{"compound": "ReO3F", "space_group": "P2/c", "method": "r2SCAN+rVV10", "phonon free energy at 50 K [meV atom⁻¹]": 75, "phonon free energy at 100 K [meV atom⁻¹]": 73, "phonon free energy at 200 K [meV atom⁻¹]": 62, "phonon free energy at 298 K [meV atom⁻¹]": 43, "phonon free energy at 600 K [meV atom⁻¹]": -47, "phonon free energy at 1000 K [meV atom⁻¹]": -221}
{"compound": "β-V2O5", "space_group": "P21/m", "method": "r2SCAN+rVV10", "phonon free energy at 50 K [meV atom⁻¹]": 79, "phonon free energy at 100 K [meV atom⁻¹]": 78, "phonon free energy at 200 K [meV atom⁻¹]": 71, "phonon free energy at 298 K [meV atom⁻¹]": 57, "phonon free energy at 600 K [meV atom⁻¹]": -19, "phonon free energy at 1000 K [meV atom⁻¹]": -174}
{"compound": "cubic Sc6Ru7Al16", "space_group": "#225", "method": "DFT (r2SCAN)", "phonon free energy at 50 K [meV atom⁻¹]": 44, "phonon free energy at 100 K [meV atom⁻¹]": 42, "phonon free energy at 200 K [meV atom⁻¹]": 29, "phonon free energy at 298 K [meV atom⁻¹]": 8, "phonon free energy at 600 K [meV atom⁻¹]": -100, "phonon free energy at 1000 K [meV atom⁻¹]": -302}
{"compound": "orthorhombic ZnNi4O5", "space_group": "#71", "method": "r2SCAN+U", "phonon free energy at 50 K [meV atom⁻¹]": 58, "phonon free energy at 100 K [meV atom⁻¹]": 57, "phonon free energy at 200 K [meV atom⁻¹]": 49, "phonon free energy at 298 K [meV atom⁻¹]": 33, "phonon free energy at 600 K [meV atom⁻¹]": -54, "phonon free energy at 1000 K [meV atom⁻¹]": -227}
{"compound": "C54 RuAl2", "method": "DFT (r2SCAN)", "phonon free energy at 50 K [meV atom⁻¹]": 51, "phonon free energy at 100 K [meV atom⁻¹]": 50, "phonon free energy at 200 K [meV atom⁻¹]": 40, "phonon free energy at 298 K [meV atom⁻¹]": 22, "phonon free energy at 600 K [meV atom⁻¹]": -73, "phonon free energy at 1000 K [meV atom⁻¹]": -257}
{"compound": "Ba3CoTa2O9", "space_group": "P-3m1", "method": "r2SCAN+U", "phonon free energy at 50 K [meV atom⁻¹]": 56, "phonon free energy at 100 K [meV atom⁻¹]": 53, "phonon free energy at 200 K [meV atom⁻¹]": 41, "phonon free energy at 298 K [meV atom⁻¹]": 21, "phonon free energy at 600 K [meV atom⁻¹]": -81, "phonon free energy at 1000 K [meV atom⁻¹]": -272}
{"compound": "orthorhombic BaGd2NiO5", "space_group": "#71", "method": "r2SCAN+U", "phonon free energy at 50 K [meV atom⁻¹]": 50, "phonon free energy at 100 K [meV atom⁻¹]": 47, "phonon free energy at 200 K [meV atom⁻¹]": 34, "phonon free energy at 298 K [meV atom⁻¹]": 11, "phonon free energy at 600 K [meV atom⁻¹]": -97, "phonon free energy at 1000 K [meV atom⁻¹]": -297}
{"compound": "FrBaSbS4", "space_group": "P21/m", "method": "r2SCAN+rVV10", "phonon free energy at 50 K [meV atom⁻¹]": 27, "phonon free energy at 100 K [meV atom⁻¹]": 20, "phonon free energy at 200 K [meV atom⁻¹]": -6, "phonon free energy at 298 K [meV atom⁻¹]": -44, "phonon free energy at 600 K [meV atom⁻¹]": -201, "phonon free energy at 1000 K [meV atom⁻¹]": -469}
{"compound": "monoclinic CoCr2Se4", "space_group": "#12", "method": "DFT (r2SCAN)", "phonon free energy at 50 K [meV atom⁻¹]": 31, "phonon free energy at 100 K [meV atom⁻¹]": 28, "phonon free energy at 200 K [meV atom⁻¹]": 10, "phonon free energy at 298 K [meV atom⁻¹]": -19, "phonon free energy at 600 K [meV atom⁻¹]": -150, "phonon free energy at 1000 K [meV atom⁻¹]": -383}
{"compound": "orthorhombic Sr4N2S", "space_group": "#63", "method": "DFT (r2SCAN)", "phonon free energy at 50 K [meV atom⁻¹]": 34, "phonon free energy at 100 K [meV atom⁻¹]": 30, "phonon free energy at 200 K [meV atom⁻¹]": 11, "phonon free energy at 298 K [meV atom⁻¹]": -18, "phonon free energy at 600 K [meV atom⁻¹]": -149, "phonon free energy at 1000 K [meV atom⁻¹]": -382}
{"compound": "hexagonal Sc2In", "space_group": "#194", "method": "DFT (r2SCAN)", "phonon free energy at 50 K [meV atom⁻¹]": 27, "phonon free energy at 100 K [meV atom⁻¹]": 22, "phonon free energy at 200 K [meV atom⁻¹]": 1, "phonon free energy at 298 K [meV atom⁻¹]": -32, "phonon free energy at 600 K [meV atom⁻¹]": -175, "phonon free energy at 1000 K [meV atom⁻¹]": -425}
{"compound": "MgFeCrO4", "space_group": "P4122", "method": "r2SCAN+U", "phonon free energy at 50 K [meV atom⁻¹]": 73, "phonon free energy at 100 K [meV atom⁻¹]": 73, "phonon free energy at 200 K [meV atom⁻¹]": 67, "phonon free energy at 298 K [meV atom⁻¹]": 55, "phonon free energy at 600 K [meV atom⁻¹]": -17, "phonon free energy at 1000 K [meV atom⁻¹]": -167}
{"compound": "Zr2MoO4(PO4)2", "space_group": "Pbcn", "method": "DFT (r2SCAN)", "phonon free energy at 50 K [meV atom⁻¹]": 85, "phonon free energy at 100 K [meV atom⁻¹]": 83, "phonon free energy at 200 K [meV atom⁻¹]": 74, "phonon free energy at 298 K [meV atom⁻¹]": 57, "phonon free energy at 600 K [meV atom⁻¹]": -24, "phonon free energy at 1000 K [meV atom⁻¹]": -185}
{"compound": "orthorhombic MgCr2O6", "space_group": "#38", "method": "r2SCAN+U", "phonon free energy at 50 K [meV atom⁻¹]": 81, "phonon free energy at 100 K [meV atom⁻¹]": 79, "phonon free energy at 200 K [meV atom⁻¹]": 70, "phonon free energy at 298 K [meV atom⁻¹]": 55, "phonon free energy at 600 K [meV atom⁻¹]": -24, "phonon free energy at 1000 K [meV atom⁻¹]": -181}
{"compound": "orthorhombic CaCl2", "space_group": "Pnnm", "method": "r2SCAN+rVV10", "phonon free energy at 50 K [meV atom⁻¹]": 29, "phonon free energy at 100 K [meV atom⁻¹]": 24, "phonon free energy at 200 K [meV atom⁻¹]": 3, "phonon free energy at 298 K [meV atom⁻¹]": -28, "phonon free energy at 600 K [meV atom⁻¹]": -169, "phonon free energy at 1000 K [meV atom⁻¹]": -416}
{"compound": "tetragonal Tb2Pd2Pb", "space_group": "#127", "method": "DFT (r2SCAN)", "phonon free energy at 50 K [meV atom⁻¹]": 15, "phonon free energy at 100 K [meV atom⁻¹]": 7, "phonon free energy at 200 K [meV atom⁻¹]": -25, "phonon free energy at 298 K [meV atom⁻¹]": -69, "phonon free energy at 600 K [meV atom⁻¹]": -248, "phonon free energy at 1000 K [meV atom⁻¹]": -546}
{"compound": "monoclinic cobalt hydroxybromide", "space_group": "#12", "method": "r2SCAN+U", "phonon free energy at 50 K [meV atom⁻¹]": 139, "phonon free energy at 100 K [meV atom⁻¹]": 138, "phonon free energy at 200 K [meV atom⁻¹]": 128, "phonon free energy at 298 K [meV atom⁻¹]": 113, "phonon free energy at 600 K [meV atom⁻¹]": 34, "phonon free energy at 1000 K [meV atom⁻¹]": -120}
{"compound": "cubic Ba2AgBi", "space_group": "#225", "method": "r2SCAN+rVV10", "phonon free energy at 50 K [meV atom⁻¹]": 9, "phonon free energy at 100 K [meV atom⁻¹]": -3, "phonon free energy at 200 K [meV atom⁻¹]": -44, "phonon free energy at 298 K [meV atom⁻¹]": -96, "phonon free energy at 600 K [meV atom⁻¹]": -303, "phonon free energy at 1000 K [meV atom⁻¹]": -637}
{"compound": "Ni5SnO4(BO3)2", "space_group": "Pnma", "method": "r2SCAN+U", "phonon free energy at 50 K [meV atom⁻¹]": 84, "phonon free energy at 100 K [meV atom⁻¹]": 83, "phonon free energy at 200 K [meV atom⁻¹]": 76, "phonon free energy at 298 K [meV atom⁻¹]": 63, "phonon free energy at 600 K [meV atom⁻¹]": -10, "phonon free energy at 1000 K [meV atom⁻¹]": -159}
{"compound": "scheelite gadolinium vanadate", "method": "DFT (r2SCAN)", "phonon free energy at 50 K [meV atom⁻¹]": 70, "phonon free energy at 100 K [meV atom⁻¹]": 69, "phonon free energy at 200 K [meV atom⁻¹]": 59, "phonon free energy at 298 K [meV atom⁻¹]": 43, "phonon free energy at 600 K [meV atom⁻¹]": -43, "phonon free energy at 1000 K [meV atom⁻¹]": -212}
{"compound": "monoclinic Ca2HfVO6", "space_group": "#14", "method": "r2SCAN+U", "phonon free energy at 50 K [meV atom⁻¹]": 62, "phonon free energy at 100 K [meV atom⁻¹]": 61, "phonon free energy at 200 K [meV atom⁻¹]": 52, "phonon free energy at 298 K [meV atom⁻¹]": 36, "phonon free energy at 600 K [meV atom⁻¹]": -52, "phonon free energy at 1000 K [meV atom⁻¹]": -225}
{"compound": "rhombohedral MoTeSe", "space_group": "#160", "method": "r2SCAN+rVV10", "phonon free energy at 50 K [meV atom⁻¹]": 33, "phonon free energy at 100 K [meV atom⁻¹]": 29, "phonon free energy at 200 K [meV atom⁻¹]": 12, "phonon free energy at 298 K [meV atom⁻¹]": -16, "phonon free energy at 600 K [meV atom⁻¹]": -146, "phonon free energy at 1000 K [meV atom⁻¹]": -377}
{"compound": "SrAg2Ge2", "space_group": "I4/mmm", "method": "DFT (r2SCAN)", "phonon free energy at 50 K [meV atom⁻¹]": 21, "phonon free energy at 100 K [meV atom⁻¹]": 14, "phonon free energy at 200 K [meV atom⁻¹]": -12, "phonon free energy at 298 K [meV atom⁻¹]": -51, "phonon free energy at 600 K [meV atom⁻¹]": -212, "phonon free energy at 1000 K [meV atom⁻¹]": -487}
{"compound": "LiNbO3-type PbZnO3", "space_group": "R3c", "method": "DFT (r2SCAN)", "phonon free energy at 50 K [meV atom⁻¹]": 55, "phonon free energy at 100 K [meV atom⁻¹]": 53, "phonon free energy at 200 K [meV atom⁻¹]": 41, "phonon free energy at 298 K [meV atom⁻¹]": 21, "phonon free energy at 600 K [meV atom⁻¹]": -78, "phonon free energy at 1000 K [meV atom⁻¹]": -267}